Calculated properties

Within r2SCAN+rVV10, Cs2TaCl6 (Fm-3m) is found to have a minimum Ta–Cl interatomic distance of 2.42 Å and a minimum Cs–Cl interatomic distance of 3.61 Å. Within r2SCAN+rVV10, Sn3TeS2 (Immm) is found to have a minimum Sn–S interatomic distance of 2.88 Å and a minimum Sn–Te interatomic distance of 3.01 Å. Within r2SCAN+rVV10, RbCaHgCl5 (C2/c) is found to have a minimum Hg–Cl interatomic distance of 2.50 Å, a minimum Ca–Cl interatomic distance of 2.63 Å and a minimum Rb–Cl interatomic distance of 3.22 Å. MnGa (R-3m) was studied in r²SCAN, where its minimum Mn–Ga interatomic distance equals 2.57 Å and its Mn–Mn nearest-neighbor distance equals 2.61 Å. pyrite-type PdN2 (Pa-3) was studied in r²SCAN, where its N–N nearest-neighbor distance equals 1.21 Å and its minimum Pd–N interatomic distance equals 2.22 Å. Within r2SCAN+U, Li2Co3MnO8 (C2/m) is found to have a minimum Co–O interatomic distance of 1.87 Å, a minimum Li–O interatomic distance of 1.89 Å and a minimum Mn–O interatomic distance of 1.89 Å. Eu2CuAuBi2 (P3m1) was studied in r2SCAN+rVV10, where its minimum Cu–Bi interatomic distance equals 2.75 Å, its minimum Au–Bi interatomic distance equals 2.79 Å, its minimum Eu–Au interatomic distance equals 3.20 Å and its minimum Eu–Cu interatomic distance equals 3.23 Å. Within r²SCAN, Ba3Ni2Sn7 (Cmmm) is found to have a minimum Ni–Sn interatomic distance of 2.59 Å and a minimum Ba–Sn interatomic distance of 3.40 Å. Within r²SCAN, Y5Hf (Cmmm) is found to have a minimum Y–Hf interatomic distance of 3.43 Å and an Y–Y nearest-neighbor distance of 3.44 Å. Within r²SCAN, Pd4Cu2B (C2/m) is found to have a minimum Pd–B interatomic distance of 2.05 Å and a minimum Pd–Cu interatomic distance of 2.61 Å. Within r²SCAN, TiVPtZn (F-43m) is found to have a minimum Ti–Pt interatomic distance of 2.67 Å, a minimum Ti–V interatomic distance of 2.67 Å and a minimum V–Zn interatomic distance of 2.67 Å. Within r²SCAN, CaMnGe2 (P21/m) is found to have a minimum Mn–Ge interatomic distance of 2.43 Å, a Ge–Ge nearest-neighbor distance of 2.50 Å and a minimum Ca–Ge interatomic distance of 3.07 Å. Cs2SrSnCl6 (Fm-3m) was studied in r2SCAN+rVV10, where its minimum Sn–Cl interatomic distance equals 2.78 Å, its minimum Sr–Cl interatomic distance equals 2.81 Å and its minimum Cs–Cl interatomic distance equals 3.95 Å. Nb2MoO6 (P2/c) was studied in r2SCAN+U, where its minimum Nb–O interatomic distance equals 1.94 Å and its minimum Mo–O interatomic distance equals 2.11 Å. Hg3BeS4 (I-42m) was studied in r²SCAN, where its minimum Be–S interatomic distance equals 2.13 Å and its minimum Hg–S interatomic distance equals 2.56 Å. Al4Si2O8(OH)F3 (Pc) was studied in r²SCAN, where its minimum H–O interatomic distance equals 0.96 Å, its minimum Si–O interatomic distance equals 1.63 Å, its minimum Al–F interatomic distance equals 1.79 Å and its minimum Al–O interatomic distance equals 1.81 Å.